Simulation summary

compound, space group, method, result
MgZr3N, "Cmcm, orthorhombic", r2SCAN meta-GGA, conventional cell volume (Z = 4) 373.8 Å³; volume per atom 18.69 Å³
Ni5O6, "C2/m, monoclinic", r²SCAN+U, cell volume 211.4 Å³; number of atoms in the cell 22
AgO4I, "I-42m, tetragonal", DFT (PBEsol), unit cell volume (12 atoms) 184.8 Å³
strontium gallate, "Pnma, orthorhombic", DFT (PBEsol), unit cell volume (Z = 4) 306.8 Å³; volume per atom 10.96 Å³
CdO, Pm-3m, SevenNet-0 (machine-learned potential), unit-cell volume 24.93 Å³; number of atoms in the cell 2; volume per atom 12.47 Å³
Mo2Re, P-3m1, r²SCAN+rVV10, unit cell volume (Z = 1) 45.69 Å³; volume per atom 15.23 Å³
MgAg2In, "Fm-3m, cubic", r2SCAN meta-GGA, unit cell volume 299.5 Å³; number of atoms in the cell 16
TaRh, P4/mmm, DFT (PBEsol), volume of the unit cell (2 atoms) 30.77 Å³
BeZnSe2, I-42d, DFT (PBEsol), unit cell volume 310.4 Å³; number of atoms in the cell 16; volume per atom 19.40 Å³
Y5Mg4Zr, "P4/mmm, tetragonal", r2SCAN meta-GGA, unit cell volume 278.6 Å³; number of formula units Z 1
V4Si3Ge, R3, DFT (PBEsol), unit cell volume (hexagonal axes) 316.4 Å³; number of formula units Z 3
CoNi7, "Cmmm, orthorhombic", r2SCAN meta-GGA, conventional cell volume (Z = 2) 169.6 Å³
monoclinic copper germanium sulphide, -, HSE06 hybrid DFT, volume of the unit cell (24 atoms) 447.9 Å³
Hf3Co2Au3, "P-62m, hexagonal", r2SCAN meta-GGA, cell volume V 134.3 Å³; number of formula units Z 1
sodium metagallate, "Pna21, orthorhombic", MACE-MPA-0 (machine-learned potential), unit-cell volume 220.2 Å³; number of formula units Z 4
Cu3Al5, "P-6m2, hexagonal", r2SCAN meta-GGA, conventional cell volume (Z = 1) 111.7 Å³; volume per atom 13.97 Å³